Q: What does r²SCAN on a learned potential's paths give for Li migration by the vacancy mechanism in Li4TaNb3O12 [R3] (charge: 1, path: the easiest that leads in all three directions)?
A: The migration energy for three-dimensional diffusion is 1.37 eV.

Task: estimate the MS-PBEl result for rhombohedral K₂MnReF₁₂ [#166] (remark: doubtful: it includes the strain energy of another functional's geometry).
Answer: ΔEf -2.3 eV/atom

Q: What does r²SCAN shifted to the HSE06 gap give for Sc2Si9B36C [Cm]?
A: The calculated absorption onset relative to the band gap is 0.27 eV, the photon energy hν at the 10 per micron onset of direct absorption is 2.34 eV, the direct contribution to the absorption coefficient at 589 nm is 6.6 per μm and the ideal solar conversion efficiency of a 0.5 micron thick PV cell without phonon-assisted absorption is 22.4 %.

Q: What does HSE06 with spin–orbit coupling give for holes in Sr(OH)2·H2O [Pmc21]?
A: The S (300 K, doping 1e+18 cm⁻³) is 686 uV/K, the S (300 K, doping 1e+19 cm⁻³) is 488 uV/K, the S (300 K, doping 1e+20 cm⁻³) is 292 uV/K and the S (300 K, doping 1e+21 cm⁻³) is 120 uV/K.

Q: What does r²SCAN+U give for rhombohedral AlCr₂VO₆ [#146] (at 300 K)?
A: The percentage ratio of third-order to harmonic forces under classical thermal sampling is 13, the % of heat-carrying phonon scattering from 4ph processes is 2 and the tunnelling contribution as a percentage of thermal conductivity is 1.

Task: estimate the DFT-r2SCAN result for LaMn2Al2C [P4/mmm].
Answer: electric field gradient Vzz at La -4.86 ×10²¹ V/m², asymmetry parameter η of the La EFG tensor 0.00, magnitude of e²qQ/h at the La site 24.2 MHz, frequency of the uppermost La NQR line 5.19 MHz, electric field gradient Vzz at Mn -5.69 ×10²¹ V/m² and asymmetry parameter η of the Mn EFG tensor 0.11

Task: estimate the r²SCAN+rVV10 result for TlSbH2F8 [C2/m].
Answer: per-atom electron population of the occupied Sb(5p) states 0.8, antimony 5p band centre (filled states only, valence band top at zero) -4.82 eV, per-atom electron population of the occupied H(1s) states 0.3, hydrogen 1s band centre (filled states only, valence band top at zero) -6.10 eV, per-atom electron population of the occupied F(2p) states 5.6 and fluorine 2p band centre (filled states only, valence band top at zero) -2.83 eV

Task: estimate the DFT-r2SCAN result for tetragonal YFeRuGe₂ [#119].
Answer: electric field gradient Vzz at Y -3.82 ×10²¹ V/m², asymmetry parameter η of the Y EFG tensor 0.04, electric field gradient Vzz at Fe -1.20 ×10²¹ V/m², asymmetry parameter η of the Fe EFG tensor 0.71, electric field gradient Vzz at Ru 0.38 ×10²¹ V/m² and asymmetry parameter η of the Ru EFG tensor 0.43

Task: estimate the r²SCAN+rVV10 result for orthorhombic Sr₂Pt₂Sb [#71].
Answer: 400–700 nm absorption cross section per volume of a sphere in water in the small-particle limit 18 μm²/μm³ and 700–1350 nm absorption cross section per volume of a sphere in water in the small-particle limit 4.9 μm²/μm³

Task: estimate the a search for surface states (r²SCAN+rVV10) result for rhombohedral CdInAsS [#160] (remark: may differ on a face or cut of like energy).
Answer: calculated energy depth to which empty surface states extend into the bandgap 0.00 eV, calculated band gap narrowing due to occupied surface states 0.00 eV and calculated total extent of surface states into the band gap 0.00 eV

Q: What does DFT-r2SCAN give for rhombohedral Y₂ZnSe₄ [#166]?
A: The ΔEf is -1.8 eV/atom.

Task: estimate the DFT-r2SCAN result for tetragonal Zr₄MnZn₃ [#123].
Answer: mean atomic volume 18 A^3/atom